{"compound": "TaTiIr10", "space_group": "#51", "system": "2 + 2 superlattice", "method": "r2SCAN", "mean separation ⟨d⟩ between tantalum and its 12 closest neighbors [Å]": 2.742}
{"compound": "Ca2GeO4(100) on a BeO(10-10) substrate", "method": "r2SCAN+rVV10 with HSE06 band edges", "valence-band edge of Ca2GeO4 above that of BeO [eV]": 1.16, "conduction-band edge of Ca2GeO4 above that of BeO [eV]": -2.98}
{"compound": "YIrZn", "space_group": "#63", "method": "r2SCAN", "unscreened Drude plasma frequency ħω_p [eV]": 3.91, "smallest principal Drude plasma energy ħω_p [eV]": 2.95, "lowest plasmon energy [eV]": 13.19, "plasmonic quality factor −ε1/ε2 at 633 nm": 0.07, "solar absorptance of an opaque sample [%]": 43, "VLT (10 nm film) [%]": 31}
{"compound": "Cu3O2", "space_group": "Cmmm", "method": "r2SCAN", "average volume per atom [A^3/atom]": 16}
{"compound": "TaMo4Se10", "space_group": "#1", "system": "sheet, 1 layer", "method": "r2SCAN+D3(BJ)", "cleaving energy [J/m²]": 0.5}
{"compound": "SrRuTaO6", "space_group": "P312", "method": "r2SCAN and HSE06", "remark": "signs depend on the cell's orientation", "e14 [C/m2]": 0.06, "e22 [C/m2]": -0.40}
{"compound": "Li4CrO(PO4)2", "space_group": "P-1", "method": "r2SCAN+U", "ΔHf [eV atom⁻¹]": -2.5}
{"compound": "YAuIn", "space_group": "#189", "method": "r2SCAN", "Y RMS displacement per axis at 0 K [Å]": 0.040, "Au RMS displacement per axis at 0 K [Å]": 0.035, "In RMS displacement per axis at 0 K [Å]": 0.038}